Q: What does r2SCAN give for La3RhGa3Sn2 [P-62m]?
A: The n(Ga 4s) per atom summed over filled states is 1.2, the barycentre of the filled part of the Ga 4s band referenced to the Fermi energy is -6.26 eV, the n(Ga 4p) per atom summed over filled states is 2.0, the barycentre of the filled part of the Ga 4p band referenced to the Fermi energy is -2.88 eV, the n(Sn 5s) per atom summed over filled states is 1.3 and the barycentre of the filled part of the Sn 5s band referenced to the Fermi energy is -7.30 eV.